Calculations on SnGe3C8 (P3m1) with GFN1-xTB (tight binding) yield a lowest zone-centre optic mode frequency (negative when imaginary) of 58.44 cm^-1.
Calculations on GeIn4STe6 (P-3m1, No. 164) with rVV10 yield a lowest zone-centre optic mode frequency (negative when imaginary) of -123.8 cm^-1.
With PET-OMat-S (machine-learned potential), we obtain for SrYAl4 (I-4m2, No. 119) a lowest zone-centre optic mode frequency (negative when imaginary) of 98.61 cm^-1.
With rev-vdW-DF2, we obtain for AuAsS2 (Pm, No. 6) a lowest zone-centre optic mode frequency (negative when imaginary) of 65.14 cm^-1.
Calculations on Cu2ZnSiSSe3 (Cm, No. 8) (+0.8% equibiaxial strain in (001)) with r2SCAN yield a lowest zone-centre optic mode frequency (negative when imaginary) of 68.31 cm^-1.
Calculations on 1T-tantalum disulfide with rev-vdW-DF2 yield a lowest zone-centre optic mode frequency (negative when imaginary) of 222.2 cm^-1.
Calculations on V2MoN3 (R32, No. 155) with PET-MAD-S 1.6 (machine-learned potential) yield a lowest zone-centre optic mode frequency (negative when imaginary) of 286.0 cm^-1.
With HSE06+D3(BJ), we obtain for 1T-vanadium disulfide (+1.12% shear, axes [11-20] and [0001]) a lowest zone-centre optic mode frequency (negative when imaginary) of 205.8 cm^-1.